Calculated properties

We ran r²SCAN on Ti8Rh3Pd (P4/mmm) and found that its mean Bader charge (Rh) is -1.61 e and its mean Bader charge (Pd) is -1.45 e.
When a C atom occupying a N lattice site (C_N) in CdGeN2 (I-42d) (μi fixed by the host's decomposition phases) is calculated with r²SCAN with HSE06 band edges, the formation energy with Fermi level in mid gap is 3.12 eV.
When ErAgSi (P-62m) is calculated with r²SCAN, the permittivity at 633 nm (ε1) is 8.0 and the permittivity at 633 nm (ε2) is 18.
We ran r²SCAN+rVV10 on R-3c Ga2O3(0001) on P63/mmc WSe2(0001) and found that its work of separation is 0.44 J/m², its shortest distance across is 2.86 Å and its interface dipole is 0.76 eV.
We ran r²SCAN+rVV10 on Li4ErTm3Te8 (R-3m) and found that its nearest neighbours (Li–Te) is 3.01 Å, its nearest neighbours (Tm–Te) is 3.03 Å and its nearest neighbours (Er–Te) is 3.04 Å.
We ran r²SCAN on AuZn2 (Pnma) and found that its nearest neighbours (Au–Zn) is 2.65 Å and its nearest neighbours (Zn–Zn) is 2.71 Å.
When a Na interstitial defect (Na_i) in 2H-WSe2 (P6_3/mmc) is calculated with HSE, the transition level above valence band (+1/0) is 1.46 eV and the transition level below conduction band (+1/0) is 0.06 eV.
When V4W2C3As3 (C2/c) is calculated with r²SCAN, the mean Bader charge (V) is 1.34 e, the mean Bader charge (W) is 1.28 e, the mean Bader charge (C) is -1.73 e and the mean Bader charge (As) is -0.91 e.